Computed values

Within r²SCAN, Y3Zr2In3 [P6_3/mcm] is found to have a total magnetic moment per atom of 0.42 μB per atom.
BaGe(AsO4)2 [C2/m] was studied in r²SCAN, where its total magnetic moment per atom equals 0.00 μB per atom.
Sc6RuTe2 [P-62m] was studied in r²SCAN, where its total magnetic moment per atom equals 0.00 μB per atom.
ScTiFe2Co4 [P4/mmm] was studied in r²SCAN, where its total magnetic moment per atom equals 1.35 μB per atom.
Within r2SCAN+rVV10, PtTe2 [P63/mmc] is found to have a total magnetic moment per atom of 0.00 μB per atom.
Within GGA-PBEsol, Ca2Pd [I4/mmm] is found to have a total magnetic moment per atom of 0.00 μB per atom.
γ′-Pt3Al was studied in r²SCAN, where its total magnetic moment per atom equals 0.00 μB per atom.
Sc2Pt5In4 [P-3m1] was studied in r²SCAN, where its total magnetic moment per atom equals 0.00 μB per atom.
Within r2SCAN+rVV10, CsIO3 (caesium iodate) [R3m] is found to have a total magnetic moment per atom of 0.00 μB per atom.
Within r2SCAN+rVV10, Cs2NiBi2 [Cmcm] is found to have a total magnetic moment per atom of 0.00 μB per atom.
Pb2Bi2HgTe5 [R-3m] was studied in r2SCAN+rVV10, where its total magnetic moment per atom equals 0.00 μB per atom.
Within r²SCAN, CoSiP [Pmn2_1] is found to have a total magnetic moment per atom of 0.05 μB per atom.